According to r2SCAN, Dy2ZnTiO6 (Pm) has a volume of the unit cell (10 atoms) of 129.4 Å³.

At the PBEsol level, KNCO (R3m) shows a volume of the unit cell (hexagonal axes) of 237.0 Å³ and a number of atoms in the cell of 12.

According to r2SCAN, Y2MoRu3 (R-3m) has a volume of the unit cell (hexagonal axes) of 327.4 Å³ and a number of atoms in the cell of 18.

According to RPBE, CdZnTe2 (P3m1) has a volume of the unit cell of 137.4 Å³ and a number of formula units Z of 1.

According to rev-vdW-DF2, 2H-tungsten ditelluride has a volume of the unit cell (6 atoms) of 152.8 Å³.

According to PBEsol, Ir2AgCu3Al2 (R3m) has a volume of the unit cell (hexagonal axes) of 318.3 Å³ and a number of formula units Z of 3.

According to PET-OMAD-S+D3(BJ) (machine-learned potential), bismuthinite (bismuth sulfide) (Pnma) has a volume of the unit cell (20 atoms) of 458.0 Å³.

According to r2SCAN, Y2ScCu2 (P4/mbm) has a volume of the unit cell (Z = 2) of 222.2 Å³ and a volume per atom of 22.22 Å³.

According to r2SCAN, RbZn4(BO3)3 (P2/c) has a volume of the unit cell of 434.5 Å³ and a number of formula units Z of 2.

According to SCAN+rVV10, Ba2HgIn (Fm-3m) has a volume of the unit cell of 579.2 Å³ and a number of atoms in the cell of 16.

At the r2SCAN level, Sc2B2O4SeS (Cm) shows a volume of the unit cell (20 atoms) of 328.1 Å³.

At the AM05 level, Hf4AlAsN2 (P-6m2) shows a volume of the unit cell of 120.8 Å³ and a number of atoms in the cell of 8.

At the PBE level, LuMn6Ge6 (P6/mmm) shows a volume of the unit cell of 187.1 Å³ and a number of formula units Z of 1.

At the PET-OMat-S (machine-learned potential) level, K3TaTe4 (I-43m) shows a volume of the unit cell of 647.1 Å³ and a number of formula units Z of 2.

At the r2SCAN level, Zr4V3CrAs4 (Pmmm) shows a volume of the unit cell (12 atoms) of 202.3 Å³ and a volume per atom of 16.86 Å³.

According to r2SCAN, CrHf3N5 (Cm) has a volume of the unit cell (Z = 2) of 218.3 Å³.

At the PBE+U level, Sr3Ti4Cr2O15 (C2) shows a volume of the unit cell (48 atoms) of 600.5 Å³.

At the r2SCAN level, CdMg4S5 (R3m) shows a volume of the unit cell (hexagonal axes) of 694.3 Å³ and a number of formula units Z of 3.

According to r2SCAN, Sc2C3N6 (R32) has a volume of the unit cell (hexagonal axes, Z = 3) of 450.5 Å³ and a volume per atom of 13.65 Å³.

At the GAM level, Zr3NbN4 (Pm-3m) shows a volume of the unit cell (Z = 1) of 95.20 Å³.

At the PET-MAD-S 1.6 (machine-learned potential) level, Si2CGe (Pmm2) shows a volume of the unit cell (Z = 1) of 61.77 Å³.

At the LDA level, Nb2PdPtGe2 (Pmc21) shows a volume of the unit cell (Z = 2) of 186.1 Å³.

At the r2SCAN level, Ba2LuNbO6 (Fm-3m) shows a volume of the unit cell of 587.5 Å³, a number of formula units Z of 4 and a volume per atom of 14.69 Å³.

At the PBEsol level, Sc3In2GaN6 (P2/m) shows a volume of the unit cell (12 atoms) of 137.0 Å³ and a volume per atom of 11.42 Å³.

At the PET-OMat-S (machine-learned potential) level, SrLaCu2Ge12 (I4/mmm) shows a volume of the unit cell of 671.1 Å³ and a number of atoms in the cell of 32.

According to PET-MAD-S 1.6 (machine-learned potential), InGaSeTe (Fmmm) has a volume of the unit cell of 919.4 Å³ and a number of atoms in the cell of 32.

At the r2SCAN level, La4Cu6MnS10 (P-1) shows a volume of the unit cell of 406.8 Å³ and a number of atoms in the cell of 21.

According to r²SCANh, Cs2Hf5O11 (C2/m) has a volume of the unit cell of 531.4 Å³ and a number of atoms in the cell of 36.

At the r2SCAN level, MgAl4Ti5N10 (P3m1) shows a volume of the unit cell of 202.2 Å³, a number of atoms in the cell of 20 and a volume per atom of 10.11 Å³.

At the r2SCAN level, Sr3RuO6 (R-3) shows a volume of the unit cell (hexagonal axes, Z = 6) of 945.6 Å³.

According to r2SCAN, Zr3NbC4 (R-3m) has a volume of the unit cell (hexagonal axes, Z = 3) of 301.7 Å³ and a volume per atom of 12.57 Å³.

At the r²SCAN+rVV10 level, Y2CClF (R3m) shows a volume of the unit cell (hexagonal axes, 15 atoms) of 271.2 Å³ and a volume per atom of 18.08 Å³.